Simulation summary

HSE06 hybrid DFT run on tetragonal ordered AgMg0.5Zn0.5As in #115 finished: E_f = -0.2 eV/atom
r2SCAN+rVV10 run on monoclinic Au3Bi2Sb2 in #12 finished: E_f = 0.0 eV/atom
r2SCAN meta-GGA run on hexagonal Ca3PtAl3Sn2 in #189 finished: E_f = -0.7 eV/atom
DFT (PBEsol) run on trigonal ordered Mg0.25Hg0.25Zn0.5Se in #156 finished: E_f = -0.7 eV/atom